compound & symmetry & functional & result \\
\hline
monteponite (cadmium monoxide) & - & PBEsol & volume of the unit cell (Z = 4) 104.0 Å³; volume per atom 13.00 Å³ \\
Au2 Ga2 Sr1 & P4/nmm, #129 & LDA & volume of the unit cell (Z = 2) 204.3 Å³ \\
Ni2 Sb1 Y5 & I4/mcm, #140 & r²SCAN & volume of the unit cell 782.1 Å³; number of formula units Z 4 \\
trizinc tellurate & R-3, #148 & r²SCAN & volume of the unit cell (hexagonal axes, Z = 6) 672.0 Å³; volume per atom 11.20 Å³ \\
Mg5 Na2 Sn3 & I4/mmm, #139 & PBEsol & volume of the unit cell 509.5 Å³; number of formula units Z 2 \\
F6 K1 U1 & R-3, #148 & r²SCAN & volume of the unit cell (hexagonal axes, 24 atoms) 383.2 Å³ \\
As2 Ge2 Te5 & P-3m1, #164 & rVV10 & volume of the unit cell 261.5 Å³; number of atoms in the cell 9; volume per atom 29.06 Å³ \\
FeTe2 & P-3m1 & LDA & volume of the unit cell 67.04 Å³; number of formula units Z 1 \\
LiCo3Fe3Si2Ge2 & R3m & PBE & volume of the unit cell (hexagonal axes, Z = 3) 399.4 Å³ \\
Ag4CuCl5 & R3m & HSE06 & volume of the unit cell (hexagonal axes, Z = 3) 775.4 Å³; volume per atom 25.85 Å³ \\
Li16Nb2N8O & R-3 & PBE & volume of the unit cell (hexagonal axes, Z = 3) 786.2 Å³; volume per atom 9.706 Å³ \\
Cr1 Eu1 O6 Os1 & P-31c, #163 & r²SCAN & volume of the unit cell 226.3 Å³; number of formula units Z 2 \\
Ga20 Mn1 O48 Y11 & C2, #5 & r²SCANh & volume of the unit cell (Z = 2) 1830 Å³ \\
Br2 Sc1 Se2 & P-1, #2 & r²SCAN+rVV10 & volume of the unit cell (Z = 2) 290.7 Å³ \\
aluminium monoselenide & Immm, #71 & rMS-RPBEl & volume of the unit cell (Z = 2) 80.89 Å³ \\
Bi2 O6 Sr1 & P-31m, #162 & PBEsol & volume of the unit cell 143.6 Å³; number of formula units Z 1; volume per atom 15.95 Å³ \\